crystal & space group & case & theory & remark & result \\
\hline
Ba5V1.25Co3.75O14 & No. 12 & disordered solid solution & r2SCAN+U & The cell didn't keep the structure that is given, since the atoms of one kind of site moved 0.35 Å together, so its values are those of a distorted form & mean sizes of spin moments in atomic spheres (Co) 1.30 μB; mean sizes of spin moments in atomic spheres (V) 0.17 μB; mean sizes of spin moments in atomic spheres (O) 0.09 μB \\
SrV0.5Nb0.5O3 & No. 221 & disordered solid solution & r2SCAN+U & - & mean sizes of spin moments in atomic spheres (V) 1.45 μB \\
La2NiPt0.5Mn0.5O6 & No. 14 & disordered solid solution & r2SCAN+U & - & mean sizes of spin moments in atomic spheres (Ni) 1.66 μB; mean sizes of spin moments in atomic spheres (Mn) 2.76 μB; mean sizes of spin moments in atomic spheres (Pt) 0.06 μB \\
Bi2Fe3AlO9 & No. 55 & disordered solid solution & r2SCAN+U & - & mean sizes of spin moments in atomic spheres (Fe) 3.83 μB; mean sizes of spin moments in atomic spheres (O) 0.08 μB \\
GdV0.875Ti0.125O3 & Pnma & random alloy & r2SCAN+U & - & mean sizes of spin moments in atomic spheres (Gd) 6.83 μB; mean sizes of spin moments in atomic spheres (V) 1.59 μB; mean sizes of spin moments in atomic spheres (Ti) 0.08 μB \\
Cu3Sb0.5Fe0.5S4 & No. 121 & disordered solid solution & r2SCAN & - & mean sizes of spin moments in atomic spheres (Cu) 0.09 μB; mean sizes of spin moments in atomic spheres (Fe) 3.31 μB \\